{"compound": "AlPt₆Y₂", "space_group": "C2/m", "system": "under biaxial strain of +1.5% in the (001) plane", "method": "r²SCAN", "cell length a [angstrom]": 9.744, "lattice parameter b [angstrom]": 5.663, "c [angstrom]": 6.152, "ρ [g/cc]": 13.89, "average nearest-neighbor distance [angstrom]": 2.588, "d_min(Y–first shell) [angstrom]": 2.977}
{"compound": "Y₃LaO₆", "space_group": "C2", "system": "point defect Oᵢ, at the allowed chemical potentials that minimize its formation energy", "method": "r2SCAN with HSE06 band edges", "remark": "further charges may be stable", "energy of formation for net charge 0 with the electron chemical potential at the VBM [eV]": 1.82, "energy of formation for net charge -1 with the electron chemical potential at the VBM [eV]": 3.72, "energy of formation for net charge -2 with the electron chemical potential at the VBM [eV]": 5.27}